Calculated properties

At the AM05 level, TaWS₄ in #187 shows a theoretical VBM–CBM gap of 0.00 eV.
At the BEEF-vdW level, Pt₄Cd₂InGa in #123 shows a theoretical VBM–CBM gap of 0.00 eV.
At the AM05 level, WMoPt2 in P4/mmm shows a theoretical VBM–CBM gap of 0.00 eV.
According to rVV10, Pt2SSe3 in Cm (at 4 GPa) has a theoretical VBM–CBM gap of 0.00 eV.
At the HSE06 level, Mn₃WO₆ in #148 shows a theoretical VBM–CBM gap of 2.75 eV.
At the HSE06 level, SrTa₄O₁₁ in #182 (at 4 GPa) shows a theoretical VBM–CBM gap of 5.14 eV.
According to HSE06, C₆H₈MnN₂O₄S in #63 has a theoretical VBM–CBM gap of 4.11 eV.
At the HSE12s level, Na₂MgZrSeS₃ in #6 shows a theoretical VBM–CBM gap of 1.79 eV.
At the HSE06 level, the (110) facet of CoPt₂ in #139 (3.8 Å thick) shows a theoretical VBM–CBM gap of 0.00 eV.
According to HSE06, AuAlS2 in C2/c has a theoretical VBM–CBM gap of 3.61 eV.
According to HSE06, CaY₄Si₃O₁₃ in #173 has a theoretical VBM–CBM gap of 6.44 eV.
According to HSE06, K2MgPa2Se6 in C2/m has a theoretical VBM–CBM gap of 2.19 eV.
When CsB3O5 (P212121) is measured, the optical gap is 7.42 eV (absorption edge). At the QSGW level, cesium triborate in #19 (r2SCAN-optimized structure) shows a theoretical VBM–CBM gap of 10.54 eV.
According to r²SCAN, CaMg₅Ni₂ in #71 has a theoretical VBM–CBM gap of 0.00 eV.
At the r²SCAN+U+rVV10 level, KMnVBr₆ in #15 shows a theoretical VBM–CBM gap of 1.17 eV.
According to revM11, Cu₂ZnSnO₄ in #2 (C2/m ordered phase) has a theoretical VBM–CBM gap of 7.83 eV.
According to r²SCAN+rVV10, Sr₂Sb₂Se₅ in #46 has a theoretical VBM–CBM gap of 0.48 eV.
At the HSE06 level, BaAs2Te2Se6 in P-1 shows a theoretical VBM–CBM gap of 1.10 eV.
According to HSE06, MgZnSi₂N₄ in #82 has a theoretical VBM–CBM gap of 4.62 eV.
At the N12-SX level, Ga2Al2NAs3 in P-4m2 (+2.25% biaxial strain in the (001) plane) shows a theoretical VBM–CBM gap of 1.46 eV.
According to MN15-L, PtAu₂AgIn₂ in #160 (at 6 GPa) has a theoretical VBM–CBM gap of 0.00 eV.
At the PBE0 level, Na₆AsPS₈ in #6 (uniaxial strain ε = -2% along [001]) shows a theoretical VBM–CBM gap of 4.19 eV.
According to HSE03, Mo₂Co₅Rh in #38 (biaxially strained by +1% in the (010) plane) has a theoretical VBM–CBM gap of 0.00 eV.
At the DD-r²SCANH with spin-orbit coupling level, BaGe₆N₈ in #44 shows a theoretical VBM–CBM gap of 4.79 eV.